At the HSE06 level, Pb1 Se1 Sn1 Te3 Zn2 (Pm) (cell parameters taken from SnPbCd<sub>2</sub>SeTe<sub>3</sub>) shows a calculated lowest direct bandgap of 0.896 eV.